TlNaRbF₃ (P2₁/m) was studied in r2SCAN shifted to the HSE06 gap, where its index of refraction at 589 nm along a principal axis tilted 15° from a equals 1.64, its n(589 nm) at 32° from c equals 1.65 and its n (E ∥ b, λ = 589 nm) equals 1.82.